{"formula": "ZnW₂O₆", "sg": "Pmn2₁, No. 31", "xc": "r²SCAN+U", "energy of a vacancy of O in a face [eV]": 4.28}